DFT results

Calculations on Cr2VO8 (#12) with r2SCAN+rVV10 (remark: the magnetic order is undecided) yield a highest magnetic moment on any atom of 0.59 μ_B, a magnetic polarization J of 0.08 T, an absolute value of the spin polarization at E_F of 99 % and an energy change from FM to the most stable non-FM ordering of 0.0 meV per magnetic atom. Calculations on Li2FeO3 (C2/m) with r2SCAN+U yield a highest magnetic moment on any atom of 3.45 μ_B, a magnetic polarization J of 0.93 T and an energy change from FM to the most stable non-FM ordering of 2 meV per magnetic atom. With r2SCAN+U, we obtain for Bi7Ni4PO24 (Pmm2) a highest magnetic moment on any atom of 1.69 μ_B, a magnetic polarization J of 0.00 T, an absolute value of the spin polarization at E_F of 0.00 % and an energy change from FM to the most stable non-FM ordering of -11 meV per magnetic atom. With r²SCAN, we obtain for FeCo3 (#221) a highest magnetic moment on any atom of 2.92 μ_B, a magnetic polarization J of 2.15 T, an absolute value of the spin polarization at E_F of 54 % and an energy change from FM to the most stable non-FM ordering of 191 meV per magnetic atom. With r²SCAN, we obtain for Co3Sb (#63) a highest magnetic moment on any atom of 1.94 μ_B, a magnetic polarization J of 1.09 T, an absolute value of the spin polarization at E_F of 55 % and an energy change from FM to the most stable non-FM ordering of 15 meV per magnetic atom. With r²SCAN, we obtain for hollandite KTi4O8 (remark: the magnetic order is undecided) a highest magnetic moment on any atom of 0.18 μ_B, a magnetic polarization J of 0.08 T, an absolute value of the spin polarization at E_F of 100 % and an energy change from FM to the most stable non-FM ordering of 3 meV per magnetic atom. With r²SCAN, we obtain for Rb2NpF6 (#63) a highest magnetic moment on any atom of 2.58 μ_B, a magnetic polarization J of 0.00 T and an energy change from FM to the most stable non-FM ordering of -2 meV per magnetic atom. With r²SCAN, we obtain for Co2Hf2NbN5 (#12) a highest magnetic moment on any atom of 2.13 μ_B, a magnetic polarization J of 0.00 T, an absolute value of the spin polarization at E_F of 0.00 % and an energy change from FM to the most stable non-FM ordering of -78 meV per magnetic atom. With r²SCAN, we obtain for Hf5Mo2Co8Al5 (#139) (remark: the magnetic order is undecided) a highest magnetic moment on any atom of 1.16 μ_B, a magnetic polarization J of 0.00 T, an absolute value of the spin polarization at E_F of 0.00 % and an energy change from FM to the most stable non-FM ordering of -23 meV per magnetic atom. Calculations on MnPdSb6 (#12) with r2SCAN+rVV10 yield a highest magnetic moment on any atom of 3.39 μ_B, a magnetic polarization J of 0.00 T, an absolute value of the spin polarization at E_F of 0.00 % and an energy change from FM to the most stable non-FM ordering of -128 meV per magnetic atom. With r²SCAN, we obtain for Co4GaGe3 (#146) a highest magnetic moment on any atom of 0.89 μ_B, a magnetic polarization J of 0.36 T, an absolute value of the spin polarization at E_F of 100 % and an energy change from FM to the most stable non-FM ordering of 16 meV per magnetic atom. With r²SCAN, we obtain for PuCu6Ga6 (#71) a highest magnetic moment on any atom of 4.89 μ_B, a magnetic polarization J of 0.00 T, an absolute value of the spin polarization at E_F of 0.00 % and an energy change from FM to the most stable non-FM ordering of -19 meV per magnetic atom.